{"formula": "In₂HfF₆", "sg": "#164", "xc": "r²SCAN+rVV10", "volume of the conventional unit cell (9 atoms) [Å³]": 180.6}
{"formula": "B₆N₅P", "sg": "#155", "xc": "GFN1-xTB (tight binding)", "unit cell volume (hexagonal axes) [Å³]": 368.7, "number of formula units Z": 3}
{"formula": "Pd2BC2", "sg": "I4/mmm", "xc": "GGA-PBE", "cell volume V [Å³]": 116.1, "number of atoms in the cell": 10}
{"formula": "A15 V₃Ge", "sg": "#223", "xc": "LDA", "conventional cell volume (8 atoms) [Å³]": 101.1}
{"formula": "bowieite (rhodium(III) sulfide)", "xc": "PBE0", "volume of the unit cell [Å³]": 309.4, "number of atoms in the cell": 20, "volume per atom [Å³]": 15.47}
{"formula": "boron nitride", "sg": "#187", "xc": "rev-vdW-DF2", "conventional cell volume [Å³]": 35.36, "number of formula units Z": 2}
{"formula": "LaYSn₂", "sg": "#38", "xc": "SevenNet-l3i5 (machine-learned potential)", "volume of the unit cell [Å³]": 241.1, "number of formula units Z": 2}
{"formula": "cubic double perovskite Cs₂AgInI₆", "xc": "GGA-PBE", "unit-cell volume [Å³]": 1740, "number of atoms in the cell": 40}
{"formula": "zirconium monochloride", "sg": "#166", "xc": "rev-vdW-DF2", "volume of the unit cell (hexagonal axes, 12 atoms) [Å³]": 263.4}
{"formula": "Li₂CoO₃", "sg": "#12", "xc": "r²SCAN", "unit cell volume (Z = 4) [Å³]": 190.1}
{"formula": "PdSbO₄", "sg": "#14", "xc": "r²SCAN", "unit cell volume [Å³]": 139.8, "number of atoms in the cell": 12}
{"formula": "Mg₂WO₅", "sg": "#63", "xc": "HSEsol", "cell volume V [Å³]": 376.0, "number of formula units Z": 4}